First-principles data

| Crystal | Space group | Case | Functional | Result | measured |
|---|---|---|---|---|---|
| Na2SnS3 | Cmc21 | - | r²SCAN+rVV10 | formation energy from the elements -0.98 eV atom⁻¹ | - |
| CaMn3O6 | C2/c | - | r²SCAN+U | calculated bandgap 1.43 eV | - |
| zinc-blende BeSe | F-43m | at 20 GPa | GW (G₀W₀@PBE) | calculated bandgap 3.29 eV | BeSe (adamantine, F-43m) at ambient pressure: band gap = 4.3 eV (300 K) |
| IrCuAl2 | P3m1 | - | SevenNet-0 (machine-learned potential) | lowest optical phonon frequency at Γ (imaginary shown as negative) 87.57 cm^-1 | - |